Calculated properties

crystal & symmetry & theory & result \\
\hline
W2Se5O & I4/mmm & PET-OMAD-S (machine-learned potential) & unit-cell volume 413.6 Å³; number of atoms in the cell 16 \\
trigonal Pb2AlGaSn2H2 & P3m1 & r2SCAN & unit-cell volume 344.2 Å³; number of atoms in the cell 16; volume per atom 21.51 Å³ \\